Simulation summary

Task: estimate the BLYP result for CsOsBr6 (R-3m).
Answer: conventional cell volume (hexagonal axes) 982.7 Å³, number of formula units Z 3 and volume per atom 40.95 Å³

Task: estimate the mBEEF result for Mo2PtCo5 (Amm2).
Answer: unit-cell volume 191.0 Å³, number of formula units Z 2 and volume per atom 11.94 Å³

Q: What does DFT-PBEsol give for ScCoIr2B2 (Cccm)?
A: The unit-cell volume is 285.2 Å³, the number of atoms in the cell is 24 and the volume per atom is 11.88 Å³.

Task: estimate the DFT-r2SCAN result for Tl6Ba6Hf4IrTa7O36 (R-3m).
Answer: volume of the unit cell (hexagonal axes) 2531 Å³ and number of atoms in the cell 180

Task: estimate the DFT-r2SCAN result for CaH2F4 (Fddd).
Answer: unit cell volume 589.4 Å³ and number of formula units Z 8

Q: What does DFT-PBEsol give for LaScN2 (P3m1)?
A: The unit cell volume (12 atoms) is 172.8 Å³.

Task: estimate the mBEEF result for ScRhNiIn (F-43m).
Answer: volume of the conventional unit cell (16 atoms) 254.1 Å³

Q: What does DFT-PBEsol give for Ru3Co (Pmm2)?
A: The cell volume V is 50.31 Å³ and the number of formula units Z is 1.

Q: What does DFT-PBEsol give for Ga7N6Sb (R3m)?
A: The unit cell volume (hexagonal axes) is 561.4 Å³ and the number of formula units Z is 3.

Q: What does DFT-r2SCAN give for Ga3Al2AsNP3 (C2221)?
A: The conventional cell volume is 736.9 Å³, the number of atoms in the cell is 40 and the volume per atom is 18.42 Å³.

Q: What does PET-OMAD-S (machine-learned potential) give for In7PSb6 (I-4m2)?
A: The volume of the unit cell is 928.0 Å³ and the number of formula units Z is 2.

Q: What does DFT (LDA) give for BaAlGaO4 (P1)?
A: The unit cell volume is 206.7 Å³, the number of formula units Z is 2 and the volume per atom is 14.76 Å³.

Task: estimate the vdW-DF-C09 result for Pb5ZnSe2Te4 (P3m1).
Answer: unit cell volume (Z = 1) 460.6 Å³ and volume per atom 38.38 Å³

Task: estimate the PET-OMat-S (machine-learned potential) result for magnesium acetylide (MgC2) (P42/mnm).
Answer: cell volume V 77.61 Å³ and number of atoms in the cell 6

Q: What does r2SCAN+D3(BJ)-ATM give for BaCu2Al (C2/m)?
A: The unit cell volume is 180.5 Å³ and the number of formula units Z is 2.

Q: What does PET-OMat-S (machine-learned potential) give for NiFe8Pt3 (P2/m)?
A: The unit cell volume is 154.5 Å³, the number of formula units Z is 1 and the volume per atom is 12.88 Å³.

Task: estimate the DFT-r2SCAN result for NaBa3PdO6 (R-3c).
Answer: unit-cell volume (hexagonal axes) 1051 Å³ and number of atoms in the cell 66

Q: What does PET-OMat-S (machine-learned potential) give for CsCl-type LiPd (Pm-3m)?
A: The volume of the conventional unit cell is 26.81 Å³ and the number of formula units Z is 1.

Task: estimate the DFT-r2SCAN result for B2 ScRu (Pm-3m).
Answer: unit cell volume 32.81 Å³ and number of atoms in the cell 2

Q: What does DFT-r2SCAN give for Sc2GeTe4 (C2/m)?
A: The volume of the unit cell (14 atoms) is 419.6 Å³.

Task: estimate the rev-vdW-DF2 result for GaIn3N2Sb2 (Pm).
Answer: volume of the conventional unit cell 171.8 Å³ and number of atoms in the cell 8

Task: estimate the DFT-PBEsol result for Pt4In3Al (I4/mmm).
Answer: unit cell volume 267.6 Å³ and number of formula units Z 2

Q: What does DFT-HSE06 give for MoW2Ni3P3 (Amm2)?
A: The cell volume (18 atoms) is 216.6 Å³ and the volume per atom is 12.03 Å³.

Task: estimate the MACE-MPA-0 (machine-learned potential) result for SrZnPtO4 (P2/m).
Answer: conventional cell volume 99.07 Å³ and number of formula units Z 1